Calculated properties

According to AM05, rhombohedral ZrTiFeAl3 (space group R3m) has a volume of the unit cell (hexagonal axes) of 279.5 Å³ and a number of atoms in the cell of 18.
At the DFT (PBEsol) level, rhombohedral Sc2InAlN4 (space group R-3m) shows a unit cell volume (hexagonal axes) of 260.0 Å³ and a number of formula units Z of 3.
According to EAM (force field), cubic TiWMoAl (space group F-43m) has a conventional cell volume of 271.4 Å³ and a number of formula units Z of 4.
At the DFT (PBE) level, rock-salt ScAs (space group Fm-3m) shows a cell volume (8 atoms) of 165.4 Å³.